Calculated properties

DFT (PBEsol) gives rhombohedral RuNiCu2 in R3m an elastic constant C13 of 127.8 GPa, an elastic constant C33 of 359.8 GPa, an elastic constant C44 of 78.05 GPa, a Poisson's ratio (Hill average) of 0.319, a longitudinal speed of sound in a polycrystal of 5.751 km/s and a transverse speed of sound in a polycrystal of 2.963 km/s.

DFT (PBEsol) predicts that tetragonal TiRh2Pd in P4/mmm has an elastic constant C13 of 186.5 GPa, an elastic constant C33 of 359.2 GPa, an elastic constant C44 of 168.3 GPa, a Drude plasma energy (mean over directions) of 5.389 eV, a Drude plasma energy (in the basal plane) of 5.515 eV and a Drude plasma energy (along c) of 5.127 eV.

DFT (PBEsol) gives rhombohedral NbMo2CrO6 in R3 (remark: doubtful) an elastic constant C13 of 205.6 GPa, an elastic constant C33 of 507.1 GPa, an elastic constant C44 of 172.8 GPa, a largest spin moment on one atom of 1.380 μB, a Poisson's ratio (Hill average) of 0.373 and a longitudinal speed of sound in a polycrystal of 6.680 km/s.

hybrid DFT (HSE06) predicts that tetragonal MoPdZn2 in P4/mmm has an elastic constant C13 of 131.0 GPa, an elastic constant C33 of 211.9 GPa, an elastic constant C44 of 94.03 GPa, a Poisson's ratio (Hill average) of 0.339, a longitudinal speed of sound in a polycrystal of 5.073 km/s and a transverse speed of sound in a polycrystal of 2.502 km/s.

DFT (PBEsol) gives trigonal Sr2SnSe3 in P-3m1 an elastic constant C13 of 36.78 GPa, an elastic constant C33 of 75.71 GPa, an elastic constant C44 of 40.50 GPa, a Poisson's ratio (Hill average) of 0.258, a longitudinal speed of sound in a polycrystal of 4.108 km/s and a transverse speed of sound in a polycrystal of 2.347 km/s.

DFT (PBEsol) gives RbAuF6 in R-3m an elastic constant C13 of 6.52 GPa, an elastic constant C33 of 31.66 GPa, an elastic constant C44 of 3.82 GPa, a Poisson's ratio (Hill average) of 0.316, a longitudinal speed of sound in a polycrystal of 2.097 km/s and a transverse speed of sound in a polycrystal of 1.087 km/s.

DFT (PBEsol) gives Ga3Al4Sb7 in R3m an elastic constant C13 of 27.53 GPa, an elastic constant C33 of 103.8 GPa, an elastic constant C44 of 26.50 GPa, a Poisson's ratio (Hill average) of 0.262, a Vickers hardness (empirical estimate) of 4.525 GPa and a longitudinal speed of sound in a polycrystal of 4.399 km/s.